barium diselenide (space group I4/mcm), temperature: 600, bands: hse06, carriers: electrons, doping: 19 / strained cells' stresses (r²SCAN+rVV10) / longitudinal modulus, as AMSET was given it: 69 GPa
Cd₂Te₃Zn (space group Cc), temperature: 900, bands: hse06, carriers: holes, doping: 19 / strained cells' stresses (r²SCAN+rVV10) / longitudinal modulus, as AMSET was given it: 69 GPa
magnesium cyanamide (space group R3̄m) / strained cells' stresses (r²SCAN+rVV10) / longitudinal modulus, as AMSET was given it: 146 GPa
AlInSb₂ (space group I4̄2d), temperature: 300, bands: hse06, carriers: holes, doping: 19 / strained cells' stresses (r²SCAN+rVV10) / longitudinal modulus, as AMSET was given it: 88 GPa
Cu4MgNb2Te8 (space group C222), temperature: 600, bands: hse06, carriers: holes, doping: 19 / strained cells' stresses (r²SCAN) / longitudinal modulus, as AMSET was given it: 36 GPa
Ga₂GeNa₂S₆ (space group Fdd2) / strained cells' stresses (r²SCAN+rVV10) / longitudinal modulus, as AMSET was given it: 46 GPa